{"compound": "NASICON-type TlTi2P3O12", "method": "r2SCAN", "electron self-trapping energy [eV]": 0.66, "depth of the electron polaron state below the conduction band minimum [eV]": 1.53}
{"compound": "orthorhombic KVO4H2", "space_group": "P2_12_12_1", "method": "r2SCAN", "electron self-trapping energy [eV]": 1.61, "depth of the electron polaron state below the conduction band minimum [eV]": 3.53, "V-centered electron polaron level depth [eV]": 3.53}